When NiKH₃ (Pm3̄m) is calculated with PBE, the magnetic moment is 0.00 μB/formula unit.

When MgLaIO₆ (P3̄1c) is calculated with HSE06, the total spin moment is 0.00 μB per formula unit.

We ran r²SCAN on antifluorite Be₂Si and found that its total magnetic moment per formula unit is 0.00 μB.

We ran r²SCAN+U on Mn₂ErO₅ (Pbam) (remark: 4f moments left out) and found that its total magnetic moment is 0.00 μB/formula unit.

When Cr₈O₂₁ (P1̄) is calculated with r²SCAN+U, the net magnetic moment is 0.00 μB per formula unit.

We ran r²SCAN+rVV10 on Cs₂GeI₄ (I4/mmm) and found that its magnetic moment per formula unit is 0.00 μB.

We ran BLYP on Pd6CoNi2Sn3 (C2/m) (remark: another spin order may be lower) and found that its magnetic moment is 1.35 μB per formula unit.

We ran r²SCAN on Li₈O₇B₂ (C2/c) and found that its magnetic moment per formula unit is 0.00 μB.

When 2H-CrSe₂ is calculated with r²SCAN+rVV10, the total magnetic moment per formula unit is 0.00 μB.

When KRbO (F4̄3m) is calculated with r²SCAN, the net magnetic moment is 0.00 μB per formula unit.

When ThGaBi (Cmcm) is calculated with r²SCAN+rVV10, the magnetic moment is 0.00 μB per formula unit.

We ran HSE06+D3 on CHBNF₃ (Pnma) and found that its magnetic moment is 0.00 μB per formula unit.

When Nb₃B₄ (Immm) is calculated with r²SCAN, the magnetic moment is 0.00 μB/formula unit.

We ran r²SCAN+U+rVV10 on Ta₂CoO₇ (P1̄) and found that its magnetic moment is 0.00 μB/formula unit.

When Cr₃TiEuAs₅ (P4/nmm) is calculated with r²SCAN (remark: the magnetic order is undecided), the net magnetic moment is 0.00 μB per formula unit.

When Al₈Mn₅ (I4̄3m) is calculated with r²SCAN, the total spin moment is 0.00 μB per formula unit.

We ran OFR2 on Fe₂Ba₂OSe₂H₂ (I4/mmm) (remark: another spin order may be lower) and found that its total magnetic moment per formula unit is 7.96 μB.

When GaMgI₃ (R3̄) is calculated with optB86b-vdW, the magnetic moment per formula unit is 0.00 μB.

We ran PBEsol+SOC on Al₂MnCr (P4/mmm) (remark: another spin order may be lower) and found that its magnetic moment per formula unit is 3.14 μB.

We ran rev-vdW-DF2 on CrPI (R3m) (remark: another spin order may be lower) and found that its total magnetic moment per formula unit is 2.00 μB.

We ran PBE0 on ReCsO₄ (P2₁/c) and found that its total spin moment per formula unit is 0.00 μB.

We ran r²SCAN on SnCaAs (P4/nmm) and found that its magnetic moment per formula unit is 0.00 μB.

When Al₃GaSb₃As (Pmn2₁) is calculated with r²SCAN+rVV10, the magnetic moment is 0.00 μB per formula unit.

We ran r²SCAN+rVV10 on TiSbTe (Immm) and found that its net moment is 0.00 μB/formula unit.